Computed values

## TiGaSi [Cmcm], -0.8% uniaxial strain along [010]
CHGNet 0.3.0 (machine-learned potential) results
remark: without LO-TO splitting
maximum zone-center phonon frequency (no LO-TO splitting): 373 cm⁻¹

## Cu3NbSe2Te2 [Cmm2, No. 35]
DFT (r2SCAN) results
remark: without LO-TO splitting
maximum zone-center phonon frequency (no LO-TO splitting): 309 cm⁻¹

## ScIn(OCN)2(OH)4 [P1]
hybrid DFT (HSE06) results
remark: without LO-TO splitting
maximum zone-center phonon frequency (no LO-TO splitting): 3824 cm⁻¹

## C2H4N4 [P21/c, No. 14]
CHGNet 0.3.0+D3(BJ) (machine-learned potential) results
remark: without LO-TO splitting
maximum zone-center phonon frequency (no LO-TO splitting): 3058 cm⁻¹